DFT results

Compound	Space group	Method	Result
Ag₂Ti	P6/mmm	r²SCAN	lowest q = 0 optical phonon frequency ν_opt (minus sign if imaginary) 25.27 cm⁻¹; orientation-averaged linear thermal expansion coefficient α_L(300 K) 12.35 10⁻⁶/K; in-plane (⊥ c) coefficient of linear thermal expansion at room temperature 13.34 10⁻⁶/K; α_c at room temperature 10.37 10⁻⁶/K; Grüneisen γ(300 K) 1.884; heat capacity at room temperature under constant pressure 74.88 J/(mol K)
Al₆ScLa	P-6m2	r²SCAN	ΔE_hull 99 meV atom⁻¹; crystal binding energy relative to isolated atoms 4.07 eV/atom; density of states at the Fermi level 0.38 per eV per atom; Sommerfeld parameter γ from the bare DOS at E_F 7.28 mJ/(mol K²); crystallographic density D_x 3.61 g/cm^3
Zn₂Cu₉Ba₃	Immm	r²SCAN	ΔE_hull 47 meV atom⁻¹; crystal binding energy relative to isolated atoms 3.19 eV/atom; density of states at the Fermi level 0.37 per eV per atom; Sommerfeld parameter γ from the bare DOS at E_F 12.3 mJ/(mol K²); crystallographic density D_x 6.69 g/cm^3
CuRhY₂	P2₁/m	r²SCAN	ΔE_hull 0.0 meV atom⁻¹; crystal binding energy relative to isolated atoms 4.98 eV/atom; density of states at the Fermi level 0.77 per eV per atom; Sommerfeld parameter γ from the bare DOS at E_F 7.28 mJ/(mol K²); crystallographic density D_x 6.68 g/cm^3